DFT results

Within DFT (r2SCAN), NaLaMn2As2O (P4/nmm) is found to have a magnetic moment of 0.00 μB/formula unit.
zinc sulfate (Cmcm) was studied in r²SCAN+rVV10, where its magnetic moment equals 0.00 μB/formula unit.
the tantalum mercury carbide Ta4Hg2C3 (P-3m1) was studied in DFT (r2SCAN), where its magnetic moment equals 0.00 μB/formula unit.
Within r²SCAN+rVV10, the barium palladium fluoride Ba2PdF6 (Cmce) is found to have a magnetic moment of 0.00 μB/formula unit.
intermetallic Pd2HgPb2Bi (Fmm2) was studied in DFT (r2SCAN), where its magnetic moment equals 0.00 μB/formula unit.
the manganese chromium vanadium oxide Mn3Cr3V2O16 (P1) was studied in r²SCAN+U, where its magnetic moment equals 17.00 μB/formula unit.
Sr9Rh2Ag4 (P-1) was studied in DFT (r2SCAN), where its magnetic moment equals 0.00 μB/formula unit.
LaY2Mg9 (R-3m) was studied in DFT (r2SCAN), where its magnetic moment equals 0.00 μB/formula unit.
Ca2TiMnO6 (P4/mmm) was studied in AM05 (remark: not the ground state), where its magnetic moment equals 2.99 μB/formula unit.
Ba3Ag2C6S4 (R32) was studied in r²SCAN+rVV10, where its magnetic moment equals 0.00 μB/formula unit.
intermetallic HoHg3 (P6_3/mmc) was studied in DFT (r2SCAN) (remark: 4f moments left out), where its magnetic moment equals 0.00 μB/formula unit.
Ba3MnNbO7 (Aea2) was studied in PBE+U (remark: another spin order may be lower), where its magnetic moment equals 3.94 μB/formula unit.
Within DFT (r2SCAN), B20 iron germanide (remark: in its own antiferromagnetic order) is found to have a magnetic moment of 0.00 μB/formula unit.
TlRhF5 (C2/c) was studied in DFT (r2SCAN), where its magnetic moment equals 0.00 μB/formula unit.
the magnesium cobalt tin oxide MgCoSnO4 (Pnma) was studied in DFT (r2SCAN) (remark: another spin order may be lower), where its magnetic moment equals 3.00 μB/formula unit.
Within r²SCAN+rVV10, Cd2Pb2Sb3P (C2) is found to have a magnetic moment of 0.00 μB/formula unit.
SrSc2SiO6 (P2_12_12_1) was studied in DFT (r2SCAN), where its magnetic moment equals 0.00 μB/formula unit.
Within r²SCAN+rVV10, LuCl2F (P63/mmc) is found to have a magnetic moment of 0.00 μB/formula unit.
Within DFT (r2SCAN), Fe7NiN2 (P4mm) is found to have a magnetic moment of 19.90 μB/formula unit.
germanium dioxide (R3) was studied in r²SCAN+rVV10, where its magnetic moment equals 0.00 μB/formula unit.
Within DFT (r2SCAN), LiSr2PtO6 (P21/c) is found to have a magnetic moment of 0.00 μB/formula unit.
the iron chromium vanadium oxide Fe3CrV4O16 (C2) was studied in r²SCAN+U, where its magnetic moment equals 0.00 μB/formula unit.
intermetallic GdCr2Al20 (Fd-3m) was studied in DFT (r2SCAN), where its magnetic moment equals 10.17 μB/formula unit.
the calcium cobalt gallium silicide Ca2Co4GaSi3 (P4mm) was studied in DFT (r2SCAN), where its magnetic moment equals 0.00 μB/formula unit.